Computed values

[r²SCAN+rVV10] Ag(111)/Ag2BaGeS4(100) junction: smallest cross-interface atomic separation = 2.56 Å, interfacial dipole = -0.545 eV
[r²SCAN+rVV10] CuAl(10-1)/KMgF3(100) junction, lattice match 2: smallest cross-interface atomic separation = 1.86 Å, interfacial dipole = 3.42 eV
[r²SCAN+rVV10] YSi(111)/PbTe(100) junction: smallest cross-interface atomic separation = 2.82 Å